CdZn2O3 (P3m1), Li substituting for Zn (site 3 of 4), 1 in 12; DFT (PBE); lattice parameter a 3.380 Å; c lattice constant 16.73 Å; average bond length at the dopant site (4 nearest neighbors) 2.073 Å; volume change per atom -0.421 %